Formula & Space group & Functional & Unscreened plasma energy of free electrons [eV] & Least unscreened plasma energy over polarisations [eV] & Lowest plasmon [eV] & Plasmonic quality −ε1/ε2 at 633 nm & Sunlight absorbed by an opaque piece [%] & Daylight through a 10 nm film [%] \\
\hline
Ta$_2$GeC & P6$_3$/mmc & r2SCAN meta-GGA & 4.72 & 4.55 & 21.61 & 0.07 & 43 & 24 \\